Within r2SCAN, V5Ru4Rh (space group P4/mmm) is found to have a nearest neighbours (V–Ru) of 2.59 Å and a nearest neighbours (V–Rh) of 2.63 Å. Within r2SCAN, Hf2NbGe2 (space group P4/mbm, no. 127) is found to have a nearest neighbours (Ge–Ge) of 2.54 Å, a nearest neighbours (Hf–Ge) of 2.69 Å and a nearest neighbours (Nb–Ge) of 2.72 Å.